DFT results

Within DFT-r2SCAN, NaCu2Si [R-3m, No. 166] is found to have a unit-cell volume (hexagonal axes, 12 atoms) of 221.2 Å³.
Within PBE+U, Na3Cr6Ag2O12 [P-1, No. 2] is found to have a volume of the conventional unit cell (23 atoms) of 265.9 Å³.
Within r²SCAN+rVV10, CoIn2 [Fddd, No. 70] is found to have a volume of the conventional unit cell (Z = 16) of 872.6 Å³.
SrNS4 [P-1, No. 2] was studied in WC, where its unit-cell volume equals 242.7 Å³ and its number of atoms in the cell equals 12.
Within SevenNet-l3i5 (machine-learned potential), Rb2TaBr2I4 [I4/mmm, No. 139] is found to have a cell volume V of 744.3 Å³ and a number of formula units Z of 2.
CsMgCl3 [P6_3/mmc, No. 194] was studied in r²SCAN+rVV10, where its cell volume V (Z = 2) equals 274.0 Å³ and its volume per atom equals 27.40 Å³.
PdSe [Fm-3m, No. 225] was studied in vdW-DF2, where its volume of the conventional unit cell equals 169.7 Å³ and its number of formula units Z equals 4.
IrSn [P21/c] was studied in DFT-PBEsol, where its cell volume equals 139.0 Å³, its number of atoms in the cell equals 8 and its volume per atom equals 17.37 Å³.